First-principles data

We ran r²SCAN on Na5Er4Si4O16F [I-4] and found that its elastic constant (C16) is -8.6 GPa.

We ran HSE on SnGeAsP [No. 156] and found that its calculated band gap is 0.12 eV.

We ran r2SCAN+SOC on intermetallic Ta₂Ti₂Cu₃ [No. 156] (remark: doubtful: it includes the strain energy of another functional's geometry) and found that its formation energy is -0.03 eV/atom.

We ran r2SCAN with HSE06 band edges on the point defect Cl_O in sodium mercury oxide (Na₂HgO₂) [No. 139] and found that its zero phonon line (hole capture at charge 0) is 1.88 eV, its relaxation energy (hole capture at charge 0) is 1.05 eV, its mean phonon energy (hole capture at charge 0) is 27 meV, its classical barrier to nonradiative capture (hole capture at charge 0) is 0.17 eV, its emission peak if radiative (hole capture at charge 0) is 0.83 eV and its emission width at 300 K (hole capture at charge 0) is 0.57 eV.

When C₁₃H₈Br₂ClN₃O₂ [No. 2] is calculated with r2SCAN+rVV10, the electron mass (at 19° from the normal to the ab plane) is 3.3 m_e, the electron mass (at 26° from [1−10]) is 4.9 m_e and the electron mass (at 7° from [110]) is 14 m_e.

We ran rev-vdW-DF2 on Mg₂Sc₂S₃Te₂ [No. 164] and found that its formation energy is -1.29 eV/atom.

We ran r²SCAN on potassium actinium hafnium oxide (K₂Ac₂Hf₃O₁₀) [No. 139] and found that its electrons per atom (filled shells, Hf 5d) is 1.8, its band centre from the valence band top (filled shells, Hf 5d) is -2.68 eV, its electrons per atom (filled shells, O 2p) is 4.9 and its band centre from the valence band top (filled shells, O 2p) is -1.69 eV.

We ran PBEsol+D3(BJ) on AgInSnTe₃Se [No. 1] and found that its electron effective mass is 0.08 m_e.

When barium platinum zirconium oxide (Ba₂PtZrO₆) [No. 225] is calculated with r2SCAN+SOC, the undoped conductivity over relaxation time (900 K) is 0.00030 ×10¹⁸ per Ω m s.

When MgIr3B4 [Cmcm] is calculated with r²SCAN, the states at the Fermi level is 0.17 per eV per atom.

When In0.5Ga0.5As/Al0.375Ga0.625As0.6875Sb0.3125 on AlAs(001) is calculated with HSE06+SOC, the electron barrier from the first layer into the second is 0.698 eV, the hole barrier from the first layer into the second is -0.112 eV, the calculated first layer's gap is 0.767 eV and the calculated second layer's gap is 1.35 eV.

We ran r2SCAN with hybrid band edges on amorphous Ba0.8Nb0.2O1.11N0.12 on 4H-SiC (remark: a learned potential made the glass) and found that its hole barrier is 1.475 eV.

We ran r2SCAN+rVV10 with HSE06 band edges on the point defect C_P in K₂Mg₂AsP [No. 99] (in the growth regime where the defect forms most readily) and found that its formation energy with Fermi level at valence band top (charge +1) is 2.14 eV, its formation energy with Fermi level at valence band top (charge 0) is 2.35 eV and its formation energy with Fermi level at valence band top (charge -1) is 3.55 eV.

When Mo (110)/Sc₂Si₂O₇ (110) is calculated with r2SCAN+rVV10 with HSE06 band edges, the electron barrier is 1.55 eV.

We ran r2SCAN+rVV10 on the (010) surface plane of strontium calcium zinc antimonide (SrCaZnSb₂) [No. 36] (terminated by Sr over Sb) and found that its surface energy is 0.80 J/m2.

When Ti₅ON₄ [No. 12] is calculated with r2SCAN with the coupling to phonons, the Sommerfeld coefficient γ in r2SCAN, with any correction for spin-orbit coupling is 18.86 mJ/(mol K²).